{"formula": "Ba3Ga4O9", "sg": "P-1, triclinic", "xc": "r2SCAN meta-GGA", "gap slope with pressure [meV/GPa]": 25.9, "computed gap slope with log volume [eV]": -1.94, "computed least direct gap slope with log volume [eV]": -1.87, "hydrostatic bulk modulus [GPa]": 75.2}
{"formula": "CrTa2O5N", "sg": "P21", "xc": "r2SCAN+U", "gap slope with pressure [meV/GPa]": 5.1, "computed gap slope with log volume [eV]": -1.15, "computed least direct gap slope with log volume [eV]": -1.62, "log moment slope with log volume": 0.23, "hydrostatic bulk modulus [GPa]": 225}
{"formula": "ordered Ba0.25Sr0.75BiO3", "sg": "P1, triclinic", "xc": "r2SCAN meta-GGA", "gap slope with pressure [meV/GPa]": 4.0, "computed gap slope with log volume [eV]": -0.48, "computed least direct gap slope with log volume [eV]": -1.09, "hydrostatic bulk modulus [GPa]": 118}
{"formula": "AlTe", "sg": "P-6m2, hexagonal", "xc": "r2SCAN+rVV10", "gap slope with pressure [meV/GPa]": -208, "computed gap slope with log volume [eV]": 4.55, "computed least direct gap slope with log volume [eV]": 0.01, "hydrostatic bulk modulus [GPa]": 21.9}
{"formula": "C12H12HoNaO12", "sg": "C2221, orthorhombic", "xc": "r2SCAN+rVV10", "remark": "4f levels left out", "gap slope with pressure [meV/GPa]": -103, "computed gap slope with log volume [eV]": 3.87, "computed least direct gap slope with log volume [eV]": 3.87, "hydrostatic bulk modulus [GPa]": 37.6}
{"formula": "Ba2TeF2", "sg": "I4/mmm", "xc": "r2SCAN+rVV10", "gap slope with pressure [meV/GPa]": 20.3, "computed gap slope with log volume [eV]": -0.90, "computed least direct gap slope with log volume [eV]": -0.79, "hydrostatic bulk modulus [GPa]": 44.6}
{"formula": "Ba3Fe2IrO9", "sg": "P63mc", "xc": "r2SCAN+U", "gap slope with pressure [meV/GPa]": -10.3, "computed gap slope with log volume [eV]": 1.30, "computed least direct gap slope with log volume [eV]": 2.63, "log moment slope with log volume": 0.11, "hydrostatic bulk modulus [GPa]": 126}
{"formula": "Co2FeO6Sn", "sg": "R3, rhombohedral", "xc": "r2SCAN+U", "gap slope with pressure [meV/GPa]": -2.8, "computed gap slope with log volume [eV]": 0.56, "computed least direct gap slope with log volume [eV]": 1.14, "log moment slope with log volume": 0.47, "hydrostatic bulk modulus [GPa]": 199}
{"formula": "O4PdS", "sg": "Cc, monoclinic", "xc": "r2SCAN+rVV10", "gap slope with pressure [meV/GPa]": 28.8, "computed gap slope with log volume [eV]": -0.69, "computed least direct gap slope with log volume [eV]": -0.23, "hydrostatic bulk modulus [GPa]": 23.9}
{"formula": "Mn2NiO8", "sg": "P-3, trigonal", "xc": "r2SCAN+U+rVV10", "gap slope with pressure [meV/GPa]": -95.8, "computed gap slope with log volume [eV]": 2.49, "computed least direct gap slope with log volume [eV]": 2.04, "log moment slope with log volume": -0.14, "hydrostatic bulk modulus [GPa]": 26.0}
{"formula": "C12H14CdCl2N2", "sg": "P21/c, monoclinic", "xc": "r2SCAN+rVV10", "gap slope with pressure [meV/GPa]": -10.0, "computed gap slope with log volume [eV]": 0.13, "computed least direct gap slope with log volume [eV]": -0.56, "hydrostatic bulk modulus [GPa]": 13.2}
{"formula": "C3Mn2O9", "sg": "P-1, triclinic", "xc": "r2SCAN+U", "gap slope with pressure [meV/GPa]": 43.2, "computed gap slope with log volume [eV]": -1.26, "computed least direct gap slope with log volume [eV]": -1.30, "log moment slope with log volume": 0.12, "hydrostatic bulk modulus [GPa]": 29.1}
{"formula": "Ba2CaGa2As4", "sg": "C2/m", "xc": "r2SCAN+rVV10", "gap slope with pressure [meV/GPa]": -1.5, "computed gap slope with log volume [eV]": 0.07, "computed least direct gap slope with log volume [eV]": -0.55, "hydrostatic bulk modulus [GPa]": 46.0}
{"formula": "C12H6CdF2N2O4", "sg": "C2/c, monoclinic", "xc": "r2SCAN+rVV10", "gap slope with pressure [meV/GPa]": -49.0, "computed gap slope with log volume [eV]": 0.93, "computed least direct gap slope with log volume [eV]": 0.57, "hydrostatic bulk modulus [GPa]": 19.0}
{"formula": "CuCo4GaSe8", "sg": "F-43m", "xc": "r2SCAN meta-GGA", "gap slope with pressure [meV/GPa]": -0.4, "computed gap slope with log volume [eV]": 0.04, "computed least direct gap slope with log volume [eV]": -0.88, "hydrostatic bulk modulus [GPa]": 96.9}
{"formula": "La2CoMnO6", "sg": "R-3", "xc": "r2SCAN+U", "gap slope with pressure [meV/GPa]": 2.2, "computed gap slope with log volume [eV]": -0.38, "computed least direct gap slope with log volume [eV]": -0.70, "log moment slope with log volume": 0.21, "hydrostatic bulk modulus [GPa]": 174}
{"formula": "Ac2CN2S2", "sg": "C2/m, monoclinic", "xc": "r2SCAN meta-GGA", "gap slope with pressure [meV/GPa]": -15.8, "computed gap slope with log volume [eV]": 1.07, "computed least direct gap slope with log volume [eV]": 0.13, "hydrostatic bulk modulus [GPa]": 67.6}
{"formula": "C12H12BiCl3N2", "sg": "P-1, triclinic", "xc": "r2SCAN+rVV10", "gap slope with pressure [meV/GPa]": -165, "computed gap slope with log volume [eV]": 1.91, "computed least direct gap slope with log volume [eV]": 1.91, "hydrostatic bulk modulus [GPa]": 11.6}
{"formula": "AsO6Sr3", "sg": "Cmc21, orthorhombic", "xc": "r2SCAN meta-GGA", "gap slope with pressure [meV/GPa]": -7.3, "computed gap slope with log volume [eV]": 0.44, "computed least direct gap slope with log volume [eV]": 0.38, "log moment slope with log volume": 0.14, "hydrostatic bulk modulus [GPa]": 60.7}
{"formula": "K2MoO3S", "sg": "C2/m, monoclinic", "xc": "r2SCAN meta-GGA", "gap slope with pressure [meV/GPa]": -34.3, "computed gap slope with log volume [eV]": 0.87, "computed least direct gap slope with log volume [eV]": 1.17, "hydrostatic bulk modulus [GPa]": 25.3}
{"formula": "Br5Ce2", "sg": "P21/m, monoclinic", "xc": "r2SCAN+U", "gap slope with pressure [meV/GPa]": 75.1, "computed gap slope with log volume [eV]": -1.48, "computed least direct gap slope with log volume [eV]": -1.50, "log moment slope with log volume": 0.01, "hydrostatic bulk modulus [GPa]": 19.7}
{"formula": "C14H18CdO12S2", "sg": "P-1, triclinic", "xc": "r2SCAN+rVV10", "gap slope with pressure [meV/GPa]": -13.3, "computed gap slope with log volume [eV]": 0.26, "computed least direct gap slope with log volume [eV]": 0.16, "hydrostatic bulk modulus [GPa]": 19.5}
{"formula": "Bi3InO6", "sg": "R-3", "xc": "r2SCAN meta-GGA", "gap slope with pressure [meV/GPa]": -43.3, "computed gap slope with log volume [eV]": 3.02, "computed least direct gap slope with log volume [eV]": 2.61, "hydrostatic bulk modulus [GPa]": 69.8}
{"formula": "CaCuF6Rh", "sg": "P42nm, tetragonal", "xc": "r2SCAN meta-GGA", "gap slope with pressure [meV/GPa]": 4.5, "computed gap slope with log volume [eV]": -0.39, "computed least direct gap slope with log volume [eV]": -0.39, "hydrostatic bulk modulus [GPa]": 87.2}